Computed values

r2SCAN+rVV10 run on triclinic C10H8N4 [#2] finished: cell volume V (Z = 1) = 211.2 Å³